Computed values

When Hg2SnGeP4 (I-4) is calculated with LAK, the conventional cell volume is 401.0 Å³ and the number of formula units Z is 2.

We ran rev-vdW-DF2 on NiAs-type TiSb and found that its conventional cell volume (4 atoms) is 87.32 Å³.

When barium lithium hafnium sulfide (Ba2Li2HfS5) (C2/m) is calculated with HSE06, the conventional cell volume is 465.7 Å³ and the number of atoms in the cell is 20.

We ran PET-OMAD-S (machine-learned potential) on thallium copper hafnium selenide (Tl2Cu2HfSe4) (C2/m) and found that its conventional cell volume is 400.1 Å³ and its number of atoms in the cell is 18.

When silver aluminum fluoride (AgAlF6) (C2/m) is calculated with r2SCAN+rVV10, the conventional cell volume is 484.5 Å³ and the number of formula units Z is 4.

When iron titanium oxide (Fe4Ti2O9) (P1) is calculated with r2SCAN, the conventional cell volume (30 atoms) is 307.2 Å³ and the volume per atom is 10.24 Å³.

When intermetallic NiCu (Pm-3m) is calculated with PBEsol, the conventional cell volume (Z = 1) is 21.70 Å³.

When sodium barium bromide (NaBaBr3) (Pnma) is calculated with r2SCAN, the conventional cell volume is 647.2 Å³ and the number of atoms in the cell is 20.

When InGa2Sb3 (C2221) is calculated with r2SCAN, the conventional cell volume is 740.2 Å³, the number of formula units Z is 4 and the volume per atom is 30.84 Å³.

When Ta4Al2C5 (P-3m1) is calculated with PBEsol, the conventional cell volume is 125.1 Å³, the number of atoms in the cell is 11 and the volume per atom is 11.37 Å³.

We ran PET-OMat-S (machine-learned potential) on lithium zirconium oxide (Li8ZrO6) (R-3) and found that its conventional cell volume (hexagonal axes) is 408.6 Å³, its number of formula units Z is 3 and its volume per atom is 9.081 Å³.

We ran r2SCAN on lithium zinc phosphide (LiZnP) (P4/nmm) and found that its conventional cell volume is 96.00 Å³ and its number of formula units Z is 2.

We ran r2SCAN on beryllium hafnium oxide (BeHfO3) (R-3c) and found that its conventional cell volume (hexagonal axes, 30 atoms) is 313.5 Å³ and its volume per atom is 10.45 Å³.

We ran PET-OMAD-S (machine-learned potential) on intermetallic IrPb (Pm-3m) and found that its conventional cell volume (2 atoms) is 37.66 Å³.

When zirconium germanide (ZrGe) (Cmcm) is calculated with r2SCAN+rVV10, the conventional cell volume is 148.8 Å³ and the number of atoms in the cell is 8.

We ran r2SCAN on manganese gallium silicide (Mn3Ga2Si) (Cmmm) and found that its conventional cell volume (12 atoms) is 154.2 Å³.

We ran PET-OMAD-S (machine-learned potential) on intermetallic Sc5AuCu4 (P4/mmm) and found that its conventional cell volume (10 atoms) is 170.0 Å³.

When In2Ga2PAs3 (P3m1) is calculated with LDA, the conventional cell volume (8 atoms) is 192.8 Å³.

We ran r2SCAN+U on NaCo(SO4)2 (C2/m) and found that its conventional cell volume (24 atoms) is 289.7 Å³.

We ran PBE on half-Heusler MnPtSn (F-43m) and found that its conventional cell volume (Z = 4) is 240.1 Å³.

When SrHfV2O8 (P-3m1) is calculated with PET-OMat-S (machine-learned potential), the conventional cell volume (12 atoms) is 194.2 Å³.

When intermetallic TiTaNb5Ru7 (Amm2) is calculated with r2SCAN, the conventional cell volume (Z = 2) is 437.8 Å³.

We ran r2SCAN on intermetallic MnFeCo2 (Fm-3m) and found that its conventional cell volume (Z = 4) is 184.0 Å³.

When intermetallic GdNi (Cmcm) is calculated with r2SCAN0, the conventional cell volume (Z = 4) is 163.9 Å³.

When mercury titanium selenide (Hg2TiSe4) (I-4) is calculated with PBEsol, the conventional cell volume (Z = 2) is 372.0 Å³ and the volume per atom is 26.57 Å³.

We ran r2SCAN+U on U(PO4)F (Pnma) and found that its conventional cell volume (28 atoms) is 388.1 Å³ and its volume per atom is 13.86 Å³.

We ran r2SCAN on barium strontium tantalum oxide (Ba2SrTa2O8) (R-3m) and found that its conventional cell volume (hexagonal axes) is 666.4 Å³ and its number of formula units Z is 3.

When cesium copper beryllium telluride (CsCuBeTe2) (Pbcm) is calculated with r2SCAN+rVV10, the conventional cell volume is 547.8 Å³ and the number of atoms in the cell is 20.

We ran HSE06 on manganese zirconium nitride (MnZrN2) (Pnma) and found that its conventional cell volume (Z = 4) is 213.8 Å³ and its volume per atom is 13.36 Å³.

We ran r2SCAN+rVV10 on cesium lead fluoride (CsPbF3) (Amm2) and found that its conventional cell volume is 217.5 Å³ and its number of formula units Z is 2.

When aluminum phosphide (AlP) (R-3m) is calculated with SCAN, the conventional cell volume (hexagonal axes, 6 atoms) is 89.85 Å³.

When BaUWO7 (Cmcm) is calculated with r2SCAN+rVV10, the conventional cell volume (40 atoms) is 552.8 Å³.